Computed values

Task: estimate the rVV10 result for XeF4 in I4/m (at a pressure of 4 GPa).
Answer: elastic stiffness c13 24.78 GPa, elastic stiffness c33 64.02 GPa, elastic stiffness c44 12.92 GPa and ν (Hill average) 0.312